Calculated properties

Al0.77Hf0.17Sr0.06Ox glass; r²SCAN with HSE06's shift (remark: a learned potential made the glass); calculated band gap energy by the Tauc method: 5.99 eV; n (λ = 633 nm): 1.765
Si0.4Te0.39Ge0.21 glass; r²SCAN with HSE06's shift (remark: a learned potential made the glass; this method failed a lab check: Tauc gap, between like materials); calculated band gap energy by the Tauc method: 0.743 eV
Al0.73Si0.27O1.64 glass; r²SCAN with HSE06's shift (remark: a learned potential made the glass); calculated band gap energy by the Tauc method: 5.89 eV; n (λ = 633 nm): 1.625
silicon calcium yttrium oxynitride glass (Si0.63Ca0.32Y0.05O0.71N0.63); r²SCAN with HSE06's shift (remark: a learned potential made the glass); calculated band gap energy by the Tauc method: 4.80 eV; n (λ = 633 nm): 1.860
amorphous As13Se87; r²SCAN with HSE06's shift (remark: a learned potential made the glass; this method failed a lab check: Tauc gap, between like materials); calculated band gap energy by the Tauc method: 1.369 eV
La0.81Ti0.19Ox glass; r²SCAN with HSE06's shift (remark: a learned potential made the glass); calculated band gap energy by the Tauc method: 4.681 eV; n (λ = 633 nm): 2.095
Hf0.58Ta0.28Zr0.09Al0.05O2.12 glass; r²SCAN with HSE06's shift (remark: a learned potential made the glass); calculated band gap energy by the Tauc method: 4.928 eV; n (λ = 633 nm): 2.089
silicon boron oxynitride glass (Si0.75B0.25O0.75N0.75); r²SCAN with HSE06's shift (remark: a learned potential made the glass); calculated band gap energy by the Tauc method: 5.099 eV; n (λ = 633 nm): 1.742